Simulation summary

Within DFT-r2SCAN, InZn2Pt (space group P63/mmc, hexagonal) is found to have a CIE 1976 lightness of 80, an a* value of -1, a CIELAB b* (+ yellow, − blue) of -5 and a chroma in the CIE L*a*b* colour space of 5.

Within DFT-r2SCAN, Zn3MnCa2Ge4 (space group P-4m2, tetragonal) is found to have a Ca 3d contribution to N(EF) in states per eV per Ca atom of 0.11, a Mn 3d contribution to N(EF) in states per eV per Mn atom of 0.14, a Zn 3d contribution to N(EF) in states per eV per Zn atom of 0.008, a Ge 4s contribution to N(EF) in states per eV per Ge atom of 0.027 and a Ge 4p contribution to N(EF) in states per eV per Ge atom of 0.19.

Within DFT-r2SCAN, NiFe5Ti6 (space group Cmmm, orthorhombic) is found to have a Ti 3d contribution to N(EF) in states per eV per Ti atom of 0.36, a Fe 3d contribution to N(EF) in states per eV per Fe atom of 0.44 and a Ni 3d contribution to N(EF) in states per eV per Ni atom of 0.30.

Al3Zn2Ag4 (space group C2/m, monoclinic) was studied in DFT-r2SCAN, where its B0 equals 98 GPa.

Within AMSET without the carriers' screening of phonons (r²SCAN's bands fitted to HSE06's, with spin-orbit coupling), Ga3In4N7 (space group P31, trigonal) (temperature: 600, bands: hse06, carriers: holes, doping: 19) is found to have a hole mobility at 600 K (AMSET) of 19 cm² V⁻¹ s⁻¹, an AMSET hole mobility along the second-best axis at 600 K of 17 cm² V⁻¹ s⁻¹, a Fröhlich scattering fraction for holes in the impurity-free crystal at 600 K of 88 %, an inverse hole lifetime due to polar phonons in the impurity-free crystal at 600 K of 72.0 per ps, a μp from AMSET at 600 K and 10¹⁹ holes/cm³ of 13 cm² V⁻¹ s⁻¹ and an AMSET electrical conductivity at 600 K for a hole concentration of 10¹⁹ cm⁻³ of 20 S/cm.

Mn2Rh9Pd (space group P4/mmm) was studied in DFT-r2SCAN, where its volume dependence of the magnetic moment, ∂ln m/∂ln V equals 1.41 and its bulk modulus −V(∂P/∂V) equals 226 GPa.

Mg5S4Te (space group I-4m2, tetragonal) (biaxially strained by +0.75% in the (001) plane) was studied in DFT-HSE06, where its calculated energy band gap equals 2.59 eV.

Within r²SCAN with HSE06 band edges, the GaN(0001)–TaRh3 interface (remark: this method failed its lab check) is found to have an electron injection barrier of 1.54 eV and a hole injection barrier of 1.61 eV.

CuFr2H3 (space group C2/c, monoclinic) was studied in DFT-r2SCAN, where its volume equals 25.7 Å³/atom.

Within DFT-r2SCAN, PbBiO2Cl (space group Cmcm) (at 300 K) is found to have a median speed of heat-carrying phonons along the lowest-κ direction of 1.1 km s⁻¹ and a median lifetime of phonons carrying heat along the worst-conducting direction of 13 ps.

Within DFT-r2SCAN, CsNaPdBi2 (space group Cmcm) is found to have an Eg (r2SCAN, no SOC) of 0.52 eV.

Rh3Te8 (space group R-3, rhombohedral) was studied in r²SCAN+rVV10 (remark: metallic, and in good metals electrons carry most of the heat), where its electronic thermal conductivity at 300 K from the Wiedemann–Franz law (r2SCAN) equals 12 W/(m·K), its Pugh's ductility index (B/G) equals 1.44, its longitudinal wave speed cL equals 4.11 km s⁻¹, its vt equals 2.47 km s⁻¹, its mean acoustic wave velocity equals 2.73 km s⁻¹, its Debye temperature equals 280 K and its amorphous limit of the lattice thermal conductivity equals 0.60 W/(m·K).

Cu3Nb4 (space group P6/mmm, hexagonal) was studied in DFT-r2SCAN, where its calculated density equals 8.78 g/cm3, its signed distance to the hull of all other phases (positive above) equals 29 meV per atom, its cohesive energy per atom equals 5.31 eV per atom and its electronic density of states at the Fermi level N(EF) equals 0.83 per eV per atom.

A Hf atom occupying a Si lattice site neighboring an O atom occupying a N lattice site in β-trisilicon tetranitride was studied in DFT-r2SCAN (remark: the host may rearrange around Hf_Si–O_N(-1)), where its trap level Et − Ev (+/−) equals 3.17 eV and its trap level Et − Ev (−/3−) equals 3.80 eV.

Within r²SCAN+rVV10, Sr3DyO4 (space group C2/m) is found to have a calculated density of 6.42 g/cm3, a signed distance to the hull of all other phases (positive above) of 85 meV per atom and an electronic density of states at the Fermi level N(EF) of 0.19 per eV per atom.

Within MS-B86bl, AgPdZrMg (space group F-43m, cubic) is found to have a DOS within ~0.2 eV of EF of 0.732 states/eV per atom and an average Fermi velocity of 4.315 10⁵ m/s.

Within DFT-HSE06, a Si atom occupying a Ga lattice site neighboring a Si atom occupying a Ga lattice site in CuAu-type GaInAs2 (long-range-ordered alloy) (remark: Si_Ga–Si_Ga(+2) can rearrange into a lower defect) is found to have a pairing energy for Si(Ga) (q = +1) + Si(Ga) (q = +1) → (Si(Ga)-Si(Ga)) (q = +2) (> 0 is attractive) of -0.30 eV.

Y3Sb2Se (space group P-3m1, trigonal) was studied in DFT-r2SCAN, where its formation energy per atom equals -1.63 eV per atom.

Within r²SCAN+SOC, the (010) surface of Si3CSn2 (space group Cm, monoclinic) (3.8 Å thick film) is found to have a surface electron affinity of 4.12 eV.

Ge24PN31 (space group R3m, rhombohedral) was studied in r²SCANh, where its volume equals 10.0 Å³/atom.

PdAg2TlF8 (space group Cmmm, orthorhombic) was studied in DFT-r2SCAN, where its convex hull distance ΔE_hull equals 38 meV per atom, its cohesive energy per atom equals 3.13 eV per atom, its calculated density equals 6.00 g/cm3 and its formation energy per atom including spin-orbit coupling equals -1.540 eV per atom.

Sc2Sr3O6 (space group I4/mmm, tetragonal) (biaxially strained by +1.2% in the (001) plane) was studied in DFT-r2SCAN, where its lowest q = 0 optical phonon frequency ν_opt (minus sign if imaginary) equals 61.61 cm^-1, its average ε∞ equals 3.723, its n_avg (long-wavelength limit, mean over directions) equals 1.930 and its linear birefringence (e-ray index minus o-ray index) equals -0.006.

MgLaNaH6 (space group P3, trigonal) was studied in DFT-r2SCAN, where its electron effective mass in the ab plane equals 1.4 m_e and its c-axis electron effective mass equals 2.8 m_e.

Sn3Ca4GeN8 (space group R-3m, rhombohedral) was studied in DFT-r2SCAN (remark: without LO-TO splitting), where its ω_max(Γ) equals 605 cm^-1.